First-principles data

formula; symmetry; case; theory; remark; result
SrPtCl6 (strontium platinum chloride); C2/c, no. 15; -; r2SCAN+rVV10; -; "energy above the convex hull 0.0 meV per atom; E_coh 3.54 eV atom⁻¹; calculated density 4.14 g/cc; ΔE_f with SOC -1.558 eV atom⁻¹"
MnBPO6H2; P3121, no. 152; -; r2SCAN+U; -; bulk modulus B_0 89 GPa
Ac2PH2I; P-3m1, no. 164; -; DFT-r2SCAN; -; "average Bader volume per Ac atom 25.0 Å³; average Bader volume per P atom 31.7 Å³; average Bader volume per H atom 10.3 Å³; average Bader volume per I atom 42.4 Å³"
Fe2Ni8Pd intermetallic; C2/m, no. 12; -; DFT-r2SCAN; -; E_f -0.04 eV atom⁻¹
Pd2Ni2TiZr2As4; Pm, no. 6; -; DFT-r2SCAN; -; "occupation n_4d per Zr atom 3.1; occupied Zr 4d band centre relative to E_F -2.95 eV; occupation n_3d per Ti atom 2.9; occupied Ti 3d band centre relative to E_F -2.24 eV; occupation n_3d per Ni atom 8.9; occupied Ni 3d band centre relative to E_F -1.99 eV"
CaPdTe (calcium palladium telluride); P63/mmc, no. 194; -; DFT-r2SCAN; -; "principal EFG component V_zz at the Ca site 0.24 ×10²¹ V/m²; asymmetry parameter η of the Ca EFG tensor 0.00; Ca quadrupolar coupling magnitude 0.234 MHz; highest nuclear quadrupole resonance frequency of calcium 0.050 MHz; principal EFG component V_zz at the Pd site 12.2 ×10²¹ V/m²; asymmetry parameter η of the Pd EFG tensor 0.00"
TaMo2C (tantalum molybdenum carbide); P63/mmc, no. 194; -; WC; doubtful: it includes the strain energy of another functional's geometry; E_f -0.05 eV atom⁻¹
cotunnite-type CaH2; -; at 600 K; DFT-r2SCAN; -; "phonon thermal conductivity in the a direction inside one 100 nm grain 4.2 W/(m K); grain-interior phonon thermal conductivity parallel to b at 100 nm grain size 4.7 W/(m K); κ_L along c in a single 100 nm grain 4.2 W/(m K)"
MnCu2O2F; P-1, no. 2; -; PBE+U; -; "a-axis length 3.009 Å; b lattice parameter 3.247 Å; unit cell dimension c 16.78 Å"
cubic CdF2(110) on top of half-Heusler DyNiSb(110); -; -; r2SCAN+rVV10 with HSE06 band edges; 4f levels left out; "valence band lineup (CdF2 measured from DyNiSb) -5.16 eV; conduction band lineup (CdF2 measured from DyNiSb) -0.37 eV"
quartz (SiO2); P3221, no. 154; hydrogen–hafnium complex (H_{i}–Hf_{Si}); DFT-HSE06; -; "metastable transition level ε(+/0) measured from the VBM 5.70 eV; metastable donor ionization energy (+/0) 2.09 eV; metastable acceptor ionization energy (0/−) 4.04 eV; metastable transition level ε(0/−) measured down from the CBM 3.74 eV"
NbIrRhPt intermetallic; Pmmm, no. 47; -; DFT-PBEsol; -; "lowest zone-centre optic mode frequency (negative when imaginary) 117.5 cm-1; λ 0.333; 300 K electron mean free path 8.512 nm"
LiCuAl2Te4 (lithium copper aluminum telluride); I-4, no. 82; -; evGW@r2SCAN; -; calculated E_g (direct) 2.817 eV
LiAlB14 (lithium aluminum boride); Imma, no. 74; -; DFT-r2SCAN; -; "linear pressure coefficient of E_g -2.4 meV/GPa; calculated slope of E_g versus the natural logarithm of volume 0.49 eV; calculated hydrostatic deformation potential of the lowest direct gap (dE/d ln V) -0.47 eV; bulk modulus 199 GPa"
MnAs2Te4; C2/m, no. 12; -; r2SCAN+rVV10 shifted to the HSE06 gap; -; "n (E ∥ b, λ = 589 nm) 5.48; RI at 589 nm (close to the ab-plane normal) 4.39; real part of the refractive index at 589 nm with the electric field 7° off the a axis 5.60"
Rb3Sc3TiS8; R-3m; -; r2SCAN+rVV10; -; "energy above the convex hull 19 meV per atom; E_coh 4.90 eV atom⁻¹; calculated density 3.13 g/cc"
cubic PbCsCl3; -; conduction electrons; HSE06 + spin-orbit coupling; -; "S (900 K, doping 1e+18 cm⁻³) -440 μV K⁻¹; S (900 K, doping 1e+19 cm⁻³) -250 μV K⁻¹; S (900 K, doping 1e+20 cm⁻³) -103 μV K⁻¹"
Zr6AlGe (zirconium aluminum germanide); P42, no. 77; -; DFT-r2SCAN; the magnetic order is undecided; magnetic moment per atom 0.00 Bohr magnetons per atom
Hf4AgIn; Cmmm; -; DFT-r2SCAN; -; "ratio of absorption cross-section to particle volume for a small sphere suspended in water at wavelengths of 400 to 700 nm 13 μm²/μm³; ratio of absorption cross-section to particle volume for a small sphere suspended in water at wavelengths of 700 to 1350 nm 5.1 μm²/μm³"
Ca4RhPd3 intermetallic; P4/mmm, no. 123; -; DFT-r2SCAN; -; "L* 84; a* 2; b* coordinate in CIELAB colour space 10; chroma C* 11"
Zr2Pd9Te; P4/mmm; -; DFT-r2SCAN; -; "principal EFG component V_zz at the Zr site -0.16 ×10²¹ V/m²; asymmetry parameter η of the Zr EFG tensor 0.00; Zr quadrupolar coupling magnitude 0.676 MHz; highest nuclear quadrupole resonance frequency of zirconium 0.203 MHz"
BiLa6As3P2; C2/m, no. 12; -; r2SCAN+rVV10; -; "average Bader volume per La atom 23.2 Å³; average Bader volume per Bi atom 42.3 Å³; average Bader volume per As atom 36.2 Å³; average Bader volume per P atom 34.8 Å³"
La4FeGa3O12 (lanthanum iron gallium oxide); P-1, no. 2; -; r2SCAN+U and HSE06; -; "vibrational frequency with the highest IR intensity 265 cm-1; band strength A of the most intense IR absorption 2916 km/mol; total infrared intensity 18840 km/mol; maximum polar-mode LO frequency ω_LO 684 cm-1"
TiCr2AlC2; P63/mmc; -; DFT-r2SCAN; -; occupied C 2p band centre relative to E_F -4.03 eV
Dy3BeCrS7 (dysprosium beryllium chromium sulfide); P63, no. 173; -; DFT-r2SCAN; -; bulk modulus B_0 62 GPa
Gd2TiO5 (gadolinium titanium oxide); Pnma, no. 62; -; DFT-HSE06; -; "optical dielectric constant 3.95; refractive index (RI) 1.99; birefringence magnitude 0.021; sub-bandgap reflectance 0.109; high-frequency polarizability α_∞ 13.2 Å³ per formula unit"
La5Sc4Sn4 intermetallic; I4/m, no. 87; -; DFT-r2SCAN; -; electronic DOS at the Fermi energy 0.60 per eV per atom
WK2Br2Cl4; I4/m, no. 87; -; r2SCAN+U+rVV10; -; "average Bader volume per K atom 21.3 Å³; average Bader volume per W atom 13.4 Å³; average Bader volume per Br atom 36.3 Å³; average Bader volume per Cl atom 29.9 Å³"
Au3GaSn2; I4/mmm; -; DFT-r2SCAN; -; E_f -0.07 eV atom⁻¹
La3Mg intermetallic; I4/mmm, no. 139; -; DFT-r2SCAN; -; "ratio of absorption cross-section to particle volume for a small sphere suspended in water at wavelengths of 400 to 700 nm 17 μm²/μm³; ratio of absorption cross-section to particle volume for a small sphere suspended in water at wavelengths of 700 to 1350 nm 3.5 μm²/μm³"
CsCuAm2Se4 (cesium copper americium selenide); Cmcm, no. 63; -; r2SCAN+rVV10; -; "on-site magnetic moment m_Cu -0.17 μ_B; on-site magnetic moment m_Am 6.07 μ_B"
PdK5O2I; P4/mmm, no. 123; -; r2SCAN + spin-orbit coupling; -; r2SCAN+SOC band gap 0.68 eV